Simulation summary

Ac2ErTbO6 (P21/c) by DFT-r2SCAN -> formation energy -3.77 eV atom⁻¹
Zr3TiO (Pm-3m), (110) surface, ending in ZrTiO over 2 Zr by DFT-r2SCAN -> WF 2.96 eV
SnPdPr (Pnma) by DFT-r2SCAN -> number of electrons in occupied 5p states per Sn atom 2.9, DOS-weighted average of E − EF over occupied Sn 5p states -2.25 eV
SnTi4P2S (P-6m2) by DFT-r2SCAN -> lightness (L*) 75, a* value 1, b* (CIELAB color) 4, C* (CIELAB color) 5